Computed values

C10H4Cl2N4Se4 (P2_1/c)
functional: r2SCAN+D3(BJ)-ATM
unit cell volume (Z = 2): 706.0 Å³
volume per atom: 14.71 Å³

V2Zn5In (C222)
functional: DFT-r2SCAN
volume of the unit cell (Z = 2): 249.3 Å³

Zr3Ru2NbN6 (P3m1)
functional: DFT-r2SCAN
unit cell volume (12 atoms): 131.7 Å³

Ga3AlP4 (Pm)
functional: DFT-r2SCAN
cell volume V: 162.7 Å³
number of atoms in the cell: 8

chromium nitride (I4/mmm)
functional: PET-OMat-S (machine-learned potential)
unit cell volume: 35.17 Å³
number of atoms in the cell: 4
volume per atom: 8.793 Å³

CoPt3Ni2 (P4/mmm)
functional: MACE-MPA-0 (machine-learned potential)
unit-cell volume (6 atoms): 80.71 Å³

Al3InS6 (Cm)
functional: SCAN+rVV10
unit-cell volume (20 atoms): 499.2 Å³

Ag5Ga5Te6S4 (P2)
functional: r2SCAN+rVV10
volume of the unit cell (20 atoms): 524.2 Å³
volume per atom: 26.21 Å³

high-temperature hexagonal cesium copper trichloride
functional: DFT-PBE
unit cell volume (10 atoms): 282.0 Å³

Lu3AlN (Pm-3m)
functional: DFT-r2SCAN
volume of the unit cell (5 atoms): 97.85 Å³

Ca3SiH2 (Cmcm)
functional: r2SCAN+rVV10
unit-cell volume: 481.2 Å³
number of atoms in the cell: 24

CuGaBr4 (C2/m)
functional: MACE-MPA-0+D3(BJ) (machine-learned potential)
cell volume: 298.7 Å³
number of formula units Z: 2

Ti4TaCN4 (Imm2)
functional: DFT-PBE
cell volume (20 atoms): 199.1 Å³

Mg2TlCd (F-43m)
functional: DFT-PBE
volume of the conventional unit cell: 392.7 Å³
number of atoms in the cell: 16

CsRbLiI3 (Cmcm)
functional: DFT-r2SCAN
volume of the unit cell: 1042 Å³
number of formula units Z: 4
volume per atom: 43.40 Å³

GaV4S8 (R3m)
functional: DFT-PBE
unit-cell volume (hexagonal axes, Z = 3): 684.1 Å³

BiCdO2Cl (P21/m)
functional: r2SCAN+D3
cell volume V: 186.0 Å³
number of formula units Z: 2

PtGe13Si17P (P1)
functional: DFT-r2SCAN
cell volume V: 672.3 Å³
number of formula units Z: 1

CuIn3 (Pm-3m)
functional: DFT-r2SCAN
conventional cell volume (Z = 1): 86.82 Å³
volume per atom: 21.71 Å³

Pb3STeSe (Cmcm)
functional: PET-MAD-S 1.6 (machine-learned potential)
unit cell volume: 733.7 Å³
number of atoms in the cell: 24

Hf2Zr3Rh3 (Immm)
functional: SevenNet-0 (machine-learned potential)
remark: doubtful: it relaxed to a cell whose proportions differ from the given one's by over 8%
cell volume V (16 atoms): 304.2 Å³

MgRhSb (Pnma)
functional: DFT-r2SCAN
conventional cell volume: 232.3 Å³
number of formula units Z: 4
volume per atom: 19.36 Å³

SrBiCuOSe2 (P2_1/m)
functional: r2SCAN+rVV10
cell volume V: 257.4 Å³
number of formula units Z: 2
volume per atom: 21.45 Å³

BAl3Sb4 (R3m)
functional: MACE-MPA-0 (machine-learned potential)
conventional cell volume (hexagonal axes, 24 atoms): 650.4 Å³